{"compound": "LaAu2Ge2", "space_group": "I4/mmm", "system": "neutral gold vacancy, periodic cell with 25 atoms", "method": "HSE03", "mean density of states in a window of roughly ±0.4 eV centred on EF [states/eV per atom]": 0.273}
{"compound": "Y3Zn", "space_group": "P4/mmm", "system": "neutral oxygen interstitial, periodic cell with 32 atoms", "method": "DFT (LDA)", "mean density of states in a window of roughly ±0.4 eV centred on EF [states/eV per atom]": 1.229}
{"compound": "Fe9Co2Pd", "space_group": "P4/mmm", "method": "DFT-r2SCAN", "mean density of states in a window of roughly ±0.4 eV centred on EF [states/eV per atom]": 0.499, "spin polarization around the Fermi energy [%]": -48.74, "GH [GPa]": 91.45, "Hill Young's modulus EH [GPa]": 235.7, "c11 [GPa]": 311.5, "c12 [GPa]": 97.23}
{"compound": "HfOsP", "space_group": "P31m", "system": "arsenic-for-phosphorus substitution (next to 6 Hf and 3 Os), 1 of 9 replaced", "method": "SCAN+rVV10", "mean density of states in a window of roughly ±0.4 eV centred on EF [states/eV per atom]": 0.418}